Simulation summary

Q: What does DFT-r2SCAN give for Lu3Sb5O12 (I-43m, no. 217)?
A: The cell volume (80 atoms) is 1214 Å³.

Q: What does optB88-vdW give for Hf2Se3S3 (Pm, no. 6)?
A: The cell volume is 182.4 Å³ and the number of formula units Z is 1.

Q: What does vdW-DF2 give for ZnAlGaSeTe3 (P1, no. 1)?
A: The cell volume is 230.7 Å³, the number of formula units Z is 1 and the volume per atom is 32.96 Å³.

Q: What does DFT-r2SCAN give for IrTe2 (C2/m, no. 12)?
A: The cell volume is 436.7 Å³ and the number of atoms in the cell is 18.

Q: What does DFT-r2SCAN give for BaLaFe8 (I4/mmm, no. 139)?
A: The cell volume is 773.2 Å³ and the number of atoms in the cell is 40.

Q: What does rev-vdW-DF2 give for YTeI (Pmmn, no. 59)?
A: The cell volume is 226.3 Å³ and the number of atoms in the cell is 6.

Q: What does DFT-r2SCAN give for Pd5Al6 (Immm, no. 71)?
A: The cell volume (22 atoms) is 328.7 Å³.

Q: What does DFT-PBEsol give for NbCo4Ti5 (P4/mmm, no. 123)?
A: The cell volume is 134.3 Å³, the number of atoms in the cell is 10 and the volume per atom is 13.43 Å³.

Q: What does DFT-PBEsol give for La4In3 (R-3, no. 148)?
A: The cell volume (hexagonal axes, Z = 6) is 1246 Å³.

Task: estimate the DFT-HSE06 result for CoPt2NiSi2 (R3m).
Answer: cell volume (hexagonal axes, Z = 3) 241.4 Å³ and volume per atom 13.41 Å³

Task: estimate the DFT-r2SCAN result for LaNiRuAl2 (P4/nmm, no. 129).
Answer: cell volume 183.5 Å³ and number of formula units Z 2

Task: estimate the MS1 result for InGa2Al3P6 (R3, no. 146).
Answer: cell volume (hexagonal axes) 770.3 Å³ and number of atoms in the cell 36

Q: What does DFT-r2SCAN give for CaNiSi2O6 (C2/c)?
A: The cell volume (40 atoms) is 436.0 Å³.

Q: What does DFT-r2SCAN give for dehydrated hemimorphite (Zn4Si2O7(OH)2)?
A: The cell volume (34 atoms) is 462.7 Å³.

Q: What does DFT-r2SCAN give for Ag2CdGeO4 (I-42m, no. 121)?
A: The cell volume is 239.7 Å³ and the number of atoms in the cell is 16.

Q: What does r²SCAN+rVV10 give for Ra2ZnAs2 (Ibam)?
A: The cell volume is 647.0 Å³ and the number of atoms in the cell is 20.

Task: estimate the DFT-PBEsol result for epsilon1-Cu3Ge.
Answer: cell volume 98.00 Å³ and number of formula units Z 2

Q: What does DFT-PBEsol give for HfWO5 (Pmc21, no. 26)?
A: The cell volume (14 atoms) is 235.7 Å³.

Q: What does vdW-DF-cx give for Al3N2Sb (P3m1)?
A: The cell volume (6 atoms) is 93.15 Å³.

Q: What does rev-vdW-DF2 give for AlTe2 (P-1, no. 2)?
A: The cell volume (6 atoms) is 195.3 Å³ and the volume per atom is 32.54 Å³.

Q: What does r²SCAN+U give for CaIn2CrF6 (Pmmn, no. 59)?
A: The cell volume is 334.4 Å³, the number of atoms in the cell is 20 and the volume per atom is 16.72 Å³.

Q: What does PBE+D3(BJ) give for rock-salt SrTe?
A: The cell volume is 288.8 Å³ and the number of formula units Z is 4.

Q: What does PET-MAD-S 1.6 (machine-learned potential) give for Ge2Bi2SeTe4 (Cm, no. 8)?
A: The cell volume (18 atoms) is 587.9 Å³.

Task: estimate the DFT-r2SCAN result for SmCuAl (P-62m, no. 189).
Answer: cell volume (9 atoms) 178.1 Å³ and volume per atom 19.79 Å³